Calculated properties

r2SCAN+rVV10 run on HfSTe (space group P2/m), ultrathin sheet, layer number N = 1 (remark: doubtful) finished: WF = 5.0 eV
r2SCAN+rVV10 run on SnHgCuAgTe4 (space group I-4), (101) slab, outermost layer a half-occupied layer of Te, subsurface Ag, Te and Sn finished: WF = 5.2 eV
DFT (PBEsol) run on Ni2W (space group P6/mmm), (10-10) slab, 3.5-Å-thick slab finished: WF = 5.0 eV